First-principles data

We ran r²SCAN on Zr6ZnBi (Pm-3) and found that its elastic constant (C11) is 189 GPa, its elastic constant (C12) is 55.8 GPa and its elastic constant (C44) is 40.7 GPa. We ran r²SCAN on Al2Rh4FeSc (P4/mmm) and found that its elastic constant (C11) is 335 GPa, its elastic constant (C12) is 121 GPa, its elastic constant (C13) is 134 GPa, its elastic constant (C33) is 321 GPa, its elastic constant (C44) is 104 GPa and its elastic constant (C66) is 92.4 GPa.